Calculated properties

crystal; symmetry; case; functional; remark; result
YPt4Au; F-43m, cubic; -; r2SCAN meta-GGA; -; "11 component of the elastic stiffness tensor in Voigt notation 275 GPa; 12 component of the elastic stiffness tensor in Voigt notation 152 GPa; 44 component of the elastic stiffness tensor in Voigt notation 90.5 GPa"
AgSb(PO4)2; P-3, trigonal; p-type carriers; HSE06 + SOC; -; "S at carrier concentration 1e+18 cm⁻³ and T = 900 K 838 μV K⁻¹; S at carrier concentration 1e+19 cm⁻³ and T = 900 K 640 μV K⁻¹; S at carrier concentration 1e+20 cm⁻³ and T = 900 K 442 μV K⁻¹; S at carrier concentration 1e+21 cm⁻³ and T = 900 K 248 μV K⁻¹"
CuGaSeS; I212121; Pr on Cu's site, in the growth that favours it most; r2SCAN with HSE06 band edges; further charges may be stable; "E_f(q = +2, E_F = E_VBM) 1.14 eV; E_f(q = +1, E_F = E_VBM) 2.46 eV; E_f(q = 0, E_F = E_VBM) 3.72 eV"
ZnSbF5; Cc; -; r2SCAN meta-GGA; -; formation energy from the elements -2.45 eV per atom